{"formula": "BaAg(SeO3)2", "sg": "C2/c", "xc": "r2SCAN", "shortest Se–O bond length [Å]": 1.67, "shortest Ag–O bond length [Å]": 2.13, "shortest Ba–O bond length [Å]": 2.74}
{"formula": "Cs2MgH4", "sg": "I4/mmm", "case": "at T = 300 K", "xc": "r2SCAN", "median heat-carrier speed in the most thermally conductive direction [km s⁻¹]": 1.5, "median heat-carrier lifetime in the most thermally conductive direction [ps]": 26}